DFT results

formula	symmetry	method	Drude plasma frequency [eV]	rms electron group velocity at E_F [×10⁵ m/s]	electrical resistivity times electron MFP [×10⁻¹⁶ Ω m²]	plasma frequency along the direction where it is lowest [eV]	ω_p,max [eV]	electrical resistivity times electron mean free path (ρ·λ) for transport along the best axis [×10⁻¹⁶ Ω m²]
BaRhBN	P4/nmm	DFT (r2SCAN)	3.90	3.95	16.2	0.73	4.75	10.9